First-principles data

crystal  symmetry  method  result
Fe4O3F5  Cmcm  r2SCAN+U and HSE06  highest polar LO phonon frequency 766 cm-1
HfPtGa  P-62c  r2SCAN meta-GGA  calculated E_gap 0.00 eV